| Crystal | Space group | System | Method | Calculated band gap [eV] | experimental value |
|---|---|---|---|---|---|
| Ti3Nb2Al2 | R-3m | (0001) face, 6.7 Å film | HSE06 | 0.0 | - |
| Sc3MgZr4CrTc15 | P3m1 | - | r2SCAN | 0.0 | - |
| BaZnP2O7 | P-1 | - | HSE06 | 6.5 | - |
| TlPbI2Cl | Cmcm | - | HSE06 | 3.1 | - |
| NiAuSn | I4/mmm | - | r2SCAN | 0.0 | - |
| Ti3Co | Immm | +1.5% shear strain between [100] and [001] | WC | 0.0 | unstrained Ti3Co (phase not stated): band gap = 0 eV (a metal, no gap) |
| GaAl3P4 | Pmm2 | +1.5% biaxial strain in the (100) plane | GW (G0W0@r2SCAN) | 2.4 | - |
| GeS | Amm2 | - | rev-vdW-DF2 | 0.0 | GeS (Pnma): band gap = 1.8 eV (300 K) |
| YSnSe | P4/nmm | - | HSE06 | 0.0 | - |
| La3Mg5Ag2 | P4/mbm | - | r2SCAN | 0.0 | - |
| SrCaAu2Pb2 | P-3m1 | on the lattice of SrCaAu2Sn2 | HSE06 | 0.0 | - |
| Mg5ZnO6 | P-3m1 | at 20 GPa | HSE06 | 6.2 | - |
| TaWS5 | C2/c | - | mBEEF | 0.0 | - |
| Ru2ZnSi | Cmcm | - | HSE06 | 0.0 | - |
| SrO2 | Cmcm | on the lattice of CaO2 | HSE06 | 4.7 | - |
| Li2CrO4 | R-3 | - | HSE06 | 4.4 | - |